First-principles data

Q: What does r²SCAN+rVV10 give for ZnCu₂GeTeS₃ (P1)?
A: The bulk modulus K is 76 GPa.

Q: What does r²SCAN give for PdIrNb₂ (P4/mmm)?
A: The bulk modulus K is 232 GPa.

Q: What does r²SCAN give for Rh₂NiLa₂Si₃ (Amm2)?
A: The bulk modulus K is 127 GPa.

Q: What does PBEsol give for Pd₂InTlF₆ (Fm3̄m)?
A: The bulk modulus K is 84 GPa.

Task: estimate the r²SCAN result for SrRh2Ga5 (Immm).
Answer: bulk modulus K 77 GPa

Q: What does r²SCAN give for Ag₅ZrMg₄ (P4/mmm)?
A: The bulk modulus K is 77 GPa.

Task: estimate the r²SCAN+rVV10 result for YbFr₂Br₄ (I4/mmm).
Answer: bulk modulus K 19 GPa

Q: What does r²SCAN give for Ti₃Hf₂RbC₄O₂ (P3̄m1)?
A: The bulk modulus K is 188 GPa.

Task: estimate the PET-MAD-S 1.6+D3(BJ) (machine-learned potential) result for CdAgKS₂ (P2/c).
Answer: bulk modulus K 23 GPa

Task: estimate the PET-OMat-S+D3(BJ) (machine-learned potential) result for HgCd₂Zn₃Te₆ (Cm).
Answer: bulk modulus K 43 GPa

Q: What does r²SCAN+rVV10 give for V₃Sb₄ (C2/m)?
A: The bulk modulus K is 84 GPa.

Task: estimate the r²SCAN result for Ir₅Mg₂B₂As (P4/mbm).
Answer: bulk modulus K 231 GPa

Task: estimate the r²SCAN result for CaSr₄ (R3̄m).
Answer: bulk modulus K 13 GPa

Task: estimate the r²SCAN+U result for Zr₂MnNa₅F₁₅ (Cmcm).
Answer: bulk modulus K 51 GPa

Q: What does r²SCAN+U+rVV10 give for C₁₀H₁₆CoO₁₀ (P1̄)?
A: The bulk modulus K is 24 GPa.

Task: estimate the r²SCAN result for RuMg₄La (Pmma).
Answer: bulk modulus K 45 GPa

Q: What does r²SCAN give for Zn₂TiZr (P4/mmm)?
A: The bulk modulus K is 119 GPa.

Task: estimate the r²SCAN result for Sr₃Ca₂P₃O₁₂F (P1).
Answer: bulk modulus K 84 GPa

Q: What does r²SCAN give for BeY₂CaO₅ (P2₁/c)?
A: The bulk modulus K is 94 GPa.

Task: estimate the r²SCAN result for Rh6Sn5Bi (P31m).
Answer: bulk modulus K 144 GPa

Q: What does r²SCAN give for CoTa₂ (I4/mcm)?
A: The bulk modulus K is 237 GPa.

Q: What does PET-OMAD-S (machine-learned potential) give for YPt2GaSi (P4/nmm)?
A: The bulk modulus K is 139 GPa.

Q: What does r²SCAN give for Pt₂MgLaP₂ (P3̄m1)?
A: The bulk modulus K is 114 GPa.

Q: What does r²SCAN give for RuCdBa₃O₆ (R3̄c)?
A: The bulk modulus K is 104 GPa.